compound, symmetry, case, theory, result
Pt2CrTa, P4/mmm, -, r2SCAN + SOC, orbital contribution to the Ta magnetic moment with spins oriented along the c axis -0.070 μ_B; orbital contribution to the Cr magnetic moment with spins oriented along the c axis -0.017 μ_B; m_orb(Pt) for M ∥ a 0.004 μ_B
CdNa2Si2O6, Pmn2_1, -, r2SCAN, average volume per atom 12.3 Å³ per atom
Ge7Te8, Fm-3m, -, r2SCAN, G-modulus 27 GPa; Young modulus 68 GPa
VAu4, I4/m, -, r2SCAN, average Bader volume per V atom 10.7 Å3; average Bader volume per Au atom 18.6 Å3
PdPt2AgO6, Cmmm, -, SCAN, computed bandgap energy 0.00 eV
Fe4ScAs2, P4_2/mnm, -, PBEsol+DMFT, computed bandgap energy 0.00 eV
TlBS3, P21/c, -, r2SCAN, G-modulus 11.5 GPa; Young modulus 29.4 GPa; Poisson ratio (ν) 0.28; theoretical density 4.68 g/cm^3; B 20.3 GPa; universal anisotropy index (5G_V/GR + KV/KR − 6) 2.9
SrBaSeSO8, P3m1, (10-10) in-plane biaxial strain of +1%, PBEsol, strain energy per atom 0.357 meV/atom; average in-plane stress (tensile positive) 0.707 GPa
C7H13N3O5, P2_1, -, r2SCAN+rVV10, dNN(H–O) 0.98 Å; dNN(C–H) 1.08 Å; shortest N–N bond length 1.14 Å; dNN(C–O) 1.39 Å
Ag3Ca6Ge5, Cm, "(001) surface plane, top layer Ca, then Ag and Ge and, on the other side, top layer CaGe, then CaGe, CaGe, CaGe and Ca", r2SCAN, surface energy averaged over both terminations 0.83 J/m²; isotropic part of the mean tensile surface stress 1.0 N/m
RuYO4, P2_1/c, -, r2SCAN shifted to the HSE06 gap, computed onset energy in excess of the band gap Eg 0.08 eV; direct absorption onset at α = 10 μm⁻¹ 2.32 eV; direct contribution to the absorption coefficient at 589 nm 2.4 per μm; ideal PCE at 0.5 μm absorber thickness (direct transitions only) 22.4 %
Au3Cu4Pd, Pmma, -, r2SCAN, Im ε_inter at ħω = 3 eV 8.2; Im ε_inter at ħω = 5 eV 4.7